compound, symmetry, functional, unit cell volume [Å³], number of atoms in the cell
C2Hf3MoN4Zr2, No. 38, PET-OMat-S (machine-learned potential), 285.2, 24